Simulation summary

With r2SCAN+rVV10, we obtain for InCuCl₄ (I-4) a NN Cu–Cl separation of 2.30 angstrom and a NN In–Cl separation of 2.39 angstrom.

With GLLB-SC, we obtain for Hf₂CN₄ (P-3m1) (+2% equibiaxial strain in (0001)) an effective mass of electrons of 0.94 m0.

Calculations on SrCuAgTe2 (I-4m2) with PET-OMat-S (machine-learned potential) yield a V/N of 26 Å³ per atom.

Calculations on VSe₂ (P-6m2) with r2SCAN+rVV10 yield a formation enthalpy of -0.9 eV atom⁻¹.

With DFT (r2SCAN), we obtain for IrRhNb₆ (Pm-3) a dNN(Nb–Nb) of 2.57 angstrom, a NN Nb–Ir separation of 2.88 angstrom and a NN Nb–Rh separation of 2.88 angstrom.

With DFT (PBEsol), we obtain for Al₂TaTi₃N₂ (P-3m1) (P-3m1 chemical order, 17% hetero-pairs) an electronic density of states near the Fermi level (within about 0.4 eV) of 0.419 states/eV per atom and a relative energy E_rel (reference: P3m1 ordering) of 0.055 meV per atom.

Calculations on SrBaPH (Amm2) with r2SCAN + SOC yield a hole-band spin splitting of 0.00 meV, a valence-band linear Rashba/Dresselhaus spin-splitting coefficient of 0.05 eV Å and a spin splitting ΔCB of 0.00 meV.

Calculations on CuTa₂Si (Amm2) with DFT (r2SCAN) yield an unscreened free-electron (Drude) plasma energy of 4.33 eV, a smallest principal value of unscreened ħω_p of 4.06 eV, a lowest plasmon excitation energy of 19.65 eV, a solar absorptance of an opaque sample of 47 %, a daylight transmission at 10 nm thickness of 25 % and a hyperbolic window width of 0.00 eV.

With hybrid DFT (HSE06), we obtain for MgPd2Ga (P4/mmm) an electronic density of states near the Fermi level (within about 0.2 eV) of 0.368 states/eV per atom, a mean carrier speed at the Fermi energy of 8.108 10⁵ m/s, a Hill-averaged shear modulus GH of 31.87 GPa, an E_VRH of 88.23 GPa, a c11 of 189.6 GPa and a c12 of 73.45 GPa.

With hybrid DFT (HSE06), we obtain for a random solid solution of ZnInAlTe₄ (I-4) an energy gap to the conduction band edge at the zone-boundary point k = (0.5, 0.5, 0) of 2.13 eV.

Calculations on TaYSrBaO₆ (P4₂/n) with DFT (r2SCAN) yield a net magnetic moment μ of 0.0 μ_B/atom.

Calculations on a (011)-oriented surface of Al₂GaBO₆ (Pnma) with DFT (r2SCAN) yield a specific surface energy of 1.8 J/m².